{"compound": "InBrCl2", "space_group": "No. 1", "method": "HSE06+D3", "remark": "without LO-TO splitting", "maximum zone-center phonon frequency (no LO-TO splitting) [cm-1]": 276}
{"compound": "ScCo3B2", "space_group": "No. 191", "system": "(10-10) surface plane, B-terminated, with 2 Co beneath", "method": "r²SCAN", "electron work function [eV]": 5.4}